Calculated properties

[r2SCAN+U] BaNpTcO6 in P312: electrons per atom (filled shells, Tc 4d) = 4.7, band centre from the valence band top (filled shells, Tc 4d) = -3.65 eV, electrons per atom (filled shells, O 2p) = 4.7, band centre from the valence band top (filled shells, O 2p) = -3.74 eV
[HSE] Pd4Zn3Al in I4/mmm (remark: without LO-TO splitting): highest zone-center phonon = 271 cm⁻¹
[r2SCAN+rVV10] La4SiAs2 in I-42d: interband ε2 (3 eV) = 13, interband ε2 (5 eV) = 7.9
[r²SCAN] Na3NdEr2S6 in C2/m (remark: 4f levels left out): energy above hull = 6 meV/atom, density = 4.47 g/cm³
[r2SCAN+U] Ta3W(PO4)6 in R3: magnetic moment = 0.1 μB per atom
[r²SCAN] CaLa2Co9 in R-3m: plasma frequency = 2.97 eV, rms Fermi velocity = 2.77 ×10⁵ m/s, resistivity times mean free path = 18.0 ×10⁻¹⁶ Ω m², lowest plasma frequency = 2.63 eV, highest plasma frequency = 3.13 eV, resistivity times mean free path along best axis = 14.9 ×10⁻¹⁶ Ω m²
[r²SCAN] U3MnSb5 in P6_3/mcm: states at the Fermi level per eV per atom of its element (U 6d) = 0.18, states at the Fermi level per eV per atom of its element (U 5f) = 0.88, states at the Fermi level per eV per atom of its element (Mn 3d) = 0.14, states at the Fermi level per eV per atom of its element (Sb 5s) = 0.016, states at the Fermi level per eV per atom of its element (Sb 5p) = 0.25
[DFT-LDA] CuGaC4PN3 in R3m: mean electronic relative permittivity = 3.082, long-wavelength refractive index (mean over directions) = 1.756, birefringence (extraordinary less ordinary index) = 0.236
[r²SCAN] BaPtGa in P213, (100) surface, ending in Pt over BaGa: work function = 2.9 eV
[r2SCAN with HSE06 band edges] α′-Ga2S3 in Cc, vacant sulfur site (Va(S)), site 4a at 0.2 0.09 0.63, in the growth that favours it most: formation energy with Fermi level at valence band top (charge +2) = -0.32 eV, formation energy with Fermi level at valence band top (charge +1) = 0.68 eV, formation energy with Fermi level at valence band top (charge 0) = 0.72 eV, formation energy with Fermi level at valence band top (charge -1) = 3.15 eV, formation energy with Fermi level at valence band top (charge -2) = 5.63 eV
[r2SCAN+rVV10] CsNaSnI6 in P312: energy above hull = 101 meV/atom, cohesive energy = 2.44 eV/atom, density = 3.92 g/cm³, formation energy with spin-orbit coupling = -0.874 eV/atom
[r²SCAN] HfRh2IrB in P4/mmm: absorption of a small sphere in water (400 to 700 nm) = 7.0 μm²/μm³, absorption of a small sphere in water (700 to 1350 nm) = 4.2 μm²/μm³
[r²SCAN] LaVMnB6 in Imm2: magnetic moment = 0.3 μB per atom
[r²SCAN] SrIr2Zn9 in I4_1/amd: plasma frequency = 3.57 eV, rms Fermi velocity = 4.80 ×10⁵ m/s, resistivity times mean free path = 20.1 ×10⁻¹⁶ Ω m², lowest plasma frequency = 3.47 eV, highest plasma frequency = 3.76 eV, resistivity times mean free path along best axis = 18.6 ×10⁻¹⁶ Ω m²
[r2SCAN+rVV10] ZnSnBiSb in R3m: mean interband ε2 from 800 to 2500 nm = 14
[r2SCAN+D3(BJ)-ATM] C5H5ClISb in P21/m: electron effective mass = 1.03 electron masses
[LDA (VWN)] Nb3Co2Rh in Cm, at 12 GPa: density of states within about 0.4 eV of the Fermi level = 1.029 states/eV per atom
[r2SCAN+rVV10] BaAgAuSnSe4 in C2: gap slope with pressure = -128 meV/GPa, computed gap slope with log volume = 4.11 eV, computed least direct gap slope with log volume = 4.13 eV, hydrostatic bulk modulus = 32.1 GPa
[r2SCAN+rVV10] Mg2CoGa in P6_3/mmc: density = 4.46 g/cm³, energy above competing phases = 124 meV/atom, cohesive energy = 2.93 eV/atom, states at Fermi level = 0.53 per eV per atom
[r2SCAN+rVV10 with HSE06 band edges] AgGaP2Se6 in P-31c, arsenic on the selenium site (As(Se)), in the growth that favours it most: formation energy with Fermi level in mid gap = 1.04 eV
[r2SCAN+rVV10] Sb2S3 in P-1, at 300 K: frequency below which heat is carried (50%) = 23 cm-1, frequency below which heat is carried (90%) = 97 cm-1
[DFT-LDA] TiSi3C4 in Pmm2, +0.5% biaxial strain in the (001) plane: energy relative to the unstrained cell = 0.575 meV/atom, mean in-plane stress, positive in tension = 1.718 GPa
[r²SCAN] Mn5V3 in Cmmm, on the lattice of Mo5V3 (remark: doubtful): magnetic moment = 1.0 μB per atom
[HSE] Cs3U2O6(PO4) in C2/c, (100) surface, terminated by O over Cs, from the bulk band edges: surface electron affinity = 1.9 eV
[r²SCAN] WTiSiGe3 in C2: density of states within about 0.2 eV of the Fermi level = 0.338 states/eV per atom
[r²SCAN] Y6NiZn5 in Cmmm: shear modulus = 35.7 GPa, Young's modulus = 91.1 GPa, Poisson ratio = 0.28, density = 5.78 g/cm³, hydrostatic bulk modulus = 68.5 GPa, universal anisotropy index = 0.26
[r²SCAN] BaSeBr in Immm: computed smallest direct gap = 2.133 eV
[r2SCAN+rVV10] Rb2TmInI6 in R-3 (remark: 4f levels left out): energy above hull = 30 meV/atom, density = 4.46 g/cm³, formation energy with spin-orbit coupling = -1.386 eV/atom
[HSE] NbCu in Pmmn (remark: doubtful: it includes the strain energy of another functional's geometry): formation energy = 0.1 eV per atom
[HSE] Li2WCl6 in R-3: computed least direct gap = 1.44 eV
[GGA-PBEsol] Cs2SnCd2Te4 in C2/m, on the lattice of Rb2SnCd2Te4: lowest optical phonon at the zone centre (negative if imaginary) = 38.66 cm⁻¹, mean electronic relative permittivity = 8.635, long-wavelength refractive index (mean over directions) = 2.939
[r2SCAN+rVV10] Rb3La2BiTe6 in C2/m: electrons per atom (filled shells, Rb 4p) = 6.0, band centre from the valence band top (filled shells, Rb 4p) = -10.66 eV, electrons per atom (filled shells, La 5d) = 1.8, electrons per atom (filled shells, La 4f) = 0.2, band centre from the valence band top (filled shells, La 4f) = -0.50 eV, electrons per atom (filled shells, Bi 6s) = 2.0